[r2SCAN] SrMg2CrN4 (space group Pmn21): phonon contribution to the entropy (T = 50 K) = 8.8 J/(mol K), phonon contribution to the entropy (T = 100 K) = 32.8 J/(mol K), phonon contribution to the entropy (T = 200 K) = 89.6 J/(mol K), phonon contribution to the entropy (T = 298 K) = 140.8 J/(mol K), phonon contribution to the entropy (T = 600 K) = 256.8 J/(mol K), phonon contribution to the entropy (T = 1000 K) = 352.8 J/(mol K)
[r²SCAN+U] SrMgNi(PO4)2 (space group P-1): phonon contribution to the entropy (T = 50 K) = 13 J/(mol K), phonon contribution to the entropy (T = 100 K) = 52 J/(mol K), phonon contribution to the entropy (T = 200 K) = 142 J/(mol K), phonon contribution to the entropy (T = 298 K) = 218 J/(mol K), phonon contribution to the entropy (T = 600 K) = 396 J/(mol K), phonon contribution to the entropy (T = 1000 K) = 549 J/(mol K)
[r2SCAN] HfZr2Pt4Sb4 (space group I-42m): phonon contribution to the entropy (T = 50 K) = 46 J/(mol K), phonon contribution to the entropy (T = 100 K) = 148 J/(mol K), phonon contribution to the entropy (T = 200 K) = 306 J/(mol K), phonon contribution to the entropy (T = 298 K) = 408 J/(mol K), phonon contribution to the entropy (T = 600 K) = 596 J/(mol K), phonon contribution to the entropy (T = 1000 K) = 735 J/(mol K)
[r2SCAN] Mn2GeSe4 (space group Pnma): phonon contribution to the entropy (T = 50 K) = 35.0 J/(mol K), phonon contribution to the entropy (T = 100 K) = 100.1 J/(mol K), phonon contribution to the entropy (T = 200 K) = 198.8 J/(mol K), phonon contribution to the entropy (T = 298 K) = 263.9 J/(mol K), phonon contribution to the entropy (T = 600 K) = 382.9 J/(mol K), phonon contribution to the entropy (T = 1000 K) = 471.1 J/(mol K)
[r²SCAN+rVV10] Ag2CuTaTe4 (space group P-42m): phonon contribution to the entropy (T = 50 K) = 66.4 J/(mol K), phonon contribution to the entropy (T = 100 K) = 152.0 J/(mol K), phonon contribution to the entropy (T = 200 K) = 270.4 J/(mol K), phonon contribution to the entropy (T = 298 K) = 346.4 J/(mol K), phonon contribution to the entropy (T = 600 K) = 483.2 J/(mol K), phonon contribution to the entropy (T = 1000 K) = 584.8 J/(mol K)
[r2SCAN] Li2Ba2US5 (space group C2/m): phonon contribution to the entropy (T = 50 K) = 38 J/(mol K), phonon contribution to the entropy (T = 100 K) = 109 J/(mol K), phonon contribution to the entropy (T = 200 K) = 230 J/(mol K), phonon contribution to the entropy (T = 298 K) = 317 J/(mol K), phonon contribution to the entropy (T = 600 K) = 483 J/(mol K), phonon contribution to the entropy (T = 1000 K) = 609 J/(mol K)
[r2SCAN] terbium(III) arsenate (TbAsO4) (space group I41/amd): phonon contribution to the entropy (T = 50 K) = 7.2 J/(mol K), phonon contribution to the entropy (T = 100 K) = 30.6 J/(mol K), phonon contribution to the entropy (T = 200 K) = 78.6 J/(mol K), phonon contribution to the entropy (T = 298 K) = 118.8 J/(mol K), phonon contribution to the entropy (T = 600 K) = 205.8 J/(mol K), phonon contribution to the entropy (T = 1000 K) = 277.8 J/(mol K)
[r2SCAN] CaRh2O4 (space group Pnma): phonon contribution to the entropy (T = 50 K) = 3.5 J/(mol K), phonon contribution to the entropy (T = 100 K) = 21.0 J/(mol K), phonon contribution to the entropy (T = 200 K) = 70.0 J/(mol K), phonon contribution to the entropy (T = 298 K) = 116.9 J/(mol K), phonon contribution to the entropy (T = 600 K) = 220.5 J/(mol K), phonon contribution to the entropy (T = 1000 K) = 305.2 J/(mol K)
[r2SCAN] MnCu3 (space group Pm-3m): phonon contribution to the entropy (T = 50 K) = 10.0 J/(mol K), phonon contribution to the entropy (T = 100 K) = 40.8 J/(mol K), phonon contribution to the entropy (T = 200 K) = 94.8 J/(mol K), phonon contribution to the entropy (T = 298 K) = 131.2 J/(mol K), phonon contribution to the entropy (T = 600 K) = 198.8 J/(mol K), phonon contribution to the entropy (T = 1000 K) = 249.2 J/(mol K)
[r2SCAN] Li4Y3BiSe8 (space group R-3m): phonon contribution to the entropy (T = 50 K) = 70 J/(mol K), phonon contribution to the entropy (T = 100 K) = 221 J/(mol K), phonon contribution to the entropy (T = 200 K) = 451 J/(mol K), phonon contribution to the entropy (T = 298 K) = 602 J/(mol K), phonon contribution to the entropy (T = 600 K) = 874 J/(mol K), phonon contribution to the entropy (T = 1000 K) = 1077 J/(mol K)
[r²SCAN+rVV10] CsAu3S2 (space group P-3m1): phonon contribution to the entropy (T = 50 K) = 78.0 J/(mol K), phonon contribution to the entropy (T = 100 K) = 143.4 J/(mol K), phonon contribution to the entropy (T = 200 K) = 226.2 J/(mol K), phonon contribution to the entropy (T = 298 K) = 280.8 J/(mol K), phonon contribution to the entropy (T = 600 K) = 382.2 J/(mol K), phonon contribution to the entropy (T = 1000 K) = 457.8 J/(mol K)
[r2SCAN] YGe2 (space group Cmmm): phonon contribution to the entropy (T = 50 K) = 14.7 J/(mol K), phonon contribution to the entropy (T = 100 K) = 43.8 J/(mol K), phonon contribution to the entropy (T = 200 K) = 87.0 J/(mol K), phonon contribution to the entropy (T = 298 K) = 115.2 J/(mol K), phonon contribution to the entropy (T = 600 K) = 166.5 J/(mol K), phonon contribution to the entropy (T = 1000 K) = 204.3 J/(mol K)
[r2SCAN] SrZr(PO4)2 (space group P-1): phonon contribution to the entropy (T = 50 K) = 16 J/(mol K), phonon contribution to the entropy (T = 100 K) = 56 J/(mol K), phonon contribution to the entropy (T = 200 K) = 140 J/(mol K), phonon contribution to the entropy (T = 298 K) = 212 J/(mol K), phonon contribution to the entropy (T = 600 K) = 374 J/(mol K), phonon contribution to the entropy (T = 1000 K) = 514 J/(mol K)
[r²SCAN+rVV10] half-Heusler CaAuBi: phonon contribution to the entropy (T = 50 K) = 25.8 J/(mol K), phonon contribution to the entropy (T = 100 K) = 60.0 J/(mol K), phonon contribution to the entropy (T = 200 K) = 105.6 J/(mol K), phonon contribution to the entropy (T = 298 K) = 134.4 J/(mol K), phonon contribution to the entropy (T = 600 K) = 185.7 J/(mol K), phonon contribution to the entropy (T = 1000 K) = 223.8 J/(mol K)
[r2SCAN] KLiZnO2 (space group C2/m): phonon contribution to the entropy (T = 50 K) = 7.5 J/(mol K), phonon contribution to the entropy (T = 100 K) = 30.0 J/(mol K), phonon contribution to the entropy (T = 200 K) = 75.0 J/(mol K), phonon contribution to the entropy (T = 298 K) = 112.0 J/(mol K), phonon contribution to the entropy (T = 600 K) = 189.5 J/(mol K), phonon contribution to the entropy (T = 1000 K) = 251.0 J/(mol K)
[r²SCAN+rVV10] Tl6SCl4 (space group P4/mnc): phonon contribution to the entropy (T = 50 K) = 161 J/(mol K), phonon contribution to the entropy (T = 100 K) = 308 J/(mol K), phonon contribution to the entropy (T = 200 K) = 484 J/(mol K), phonon contribution to the entropy (T = 298 K) = 591 J/(mol K), phonon contribution to the entropy (T = 600 K) = 780 J/(mol K), phonon contribution to the entropy (T = 1000 K) = 920 J/(mol K); vs expt.: Tl6SCl4 (phase not stated): standard entropy 599 J/(mol K) (298 K, EMF)
[r2SCAN] KMn(CN)3 (space group P21/c): phonon contribution to the entropy (T = 50 K) = 20.8 J/(mol K), phonon contribution to the entropy (T = 100 K) = 59.2 J/(mol K), phonon contribution to the entropy (T = 200 K) = 128.0 J/(mol K), phonon contribution to the entropy (T = 298 K) = 181.6 J/(mol K), phonon contribution to the entropy (T = 600 K) = 292.8 J/(mol K), phonon contribution to the entropy (T = 1000 K) = 383.2 J/(mol K)
[r2SCAN] Sc2Zr3Fe2 (space group C2/m): phonon contribution to the entropy (T = 50 K) = 21.0 J/(mol K), phonon contribution to the entropy (T = 100 K) = 79.1 J/(mol K), phonon contribution to the entropy (T = 200 K) = 175.0 J/(mol K), phonon contribution to the entropy (T = 298 K) = 240.1 J/(mol K), phonon contribution to the entropy (T = 600 K) = 358.4 J/(mol K), phonon contribution to the entropy (T = 1000 K) = 447.3 J/(mol K)
[r2SCAN] HfAl4C4 (space group P-3m1): phonon contribution to the entropy (T = 50 K) = 4.5 J/(mol K), phonon contribution to the entropy (T = 100 K) = 23.4 J/(mol K), phonon contribution to the entropy (T = 200 K) = 76.5 J/(mol K), phonon contribution to the entropy (T = 298 K) = 128.7 J/(mol K), phonon contribution to the entropy (T = 600 K) = 254.7 J/(mol K), phonon contribution to the entropy (T = 1000 K) = 361.8 J/(mol K)
[r2SCAN] CsCa(N3)3·H2O (space group P-1): phonon contribution to the entropy (T = 50 K) = 46 J/(mol K), phonon contribution to the entropy (T = 100 K) = 119 J/(mol K), phonon contribution to the entropy (T = 200 K) = 232 J/(mol K), phonon contribution to the entropy (T = 298 K) = 316 J/(mol K), phonon contribution to the entropy (T = 600 K) = 493 J/(mol K), phonon contribution to the entropy (T = 1000 K) = 641 J/(mol K)
[r²SCAN+rVV10] CdSnSbP (space group I212121): phonon contribution to the entropy (T = 50 K) = 28.8 J/(mol K), phonon contribution to the entropy (T = 100 K) = 65.2 J/(mol K), phonon contribution to the entropy (T = 200 K) = 119.6 J/(mol K), phonon contribution to the entropy (T = 298 K) = 156.0 J/(mol K), phonon contribution to the entropy (T = 600 K) = 223.6 J/(mol K), phonon contribution to the entropy (T = 1000 K) = 274.4 J/(mol K)
[r²SCAN+rVV10] Cu(IO3)(OH) (space group Pnma): phonon contribution to the entropy (T = 50 K) = 13.3 J/(mol K), phonon contribution to the entropy (T = 100 K) = 39.2 J/(mol K), phonon contribution to the entropy (T = 200 K) = 91.0 J/(mol K), phonon contribution to the entropy (T = 298 K) = 134.4 J/(mol K), phonon contribution to the entropy (T = 600 K) = 231.0 J/(mol K), phonon contribution to the entropy (T = 1000 K) = 310.8 J/(mol K)
[r²SCAN+rVV10] ordered CrSe0.5S1.5 (space group P3m1): phonon contribution to the entropy (T = 50 K) = 4.5 J/(mol K), phonon contribution to the entropy (T = 100 K) = 17.4 J/(mol K), phonon contribution to the entropy (T = 200 K) = 47.7 J/(mol K), phonon contribution to the entropy (T = 298 K) = 72.0 J/(mol K), phonon contribution to the entropy (T = 600 K) = 120.3 J/(mol K), phonon contribution to the entropy (T = 1000 K) = 157.8 J/(mol K)
[r2SCAN] Ag6CrF12 (space group R-3): phonon contribution to the entropy (T = 50 K) = 95 J/(mol K), phonon contribution to the entropy (T = 100 K) = 239 J/(mol K), phonon contribution to the entropy (T = 200 K) = 471 J/(mol K), phonon contribution to the entropy (T = 298 K) = 635 J/(mol K), phonon contribution to the entropy (T = 600 K) = 948 J/(mol K), phonon contribution to the entropy (T = 1000 K) = 1186 J/(mol K)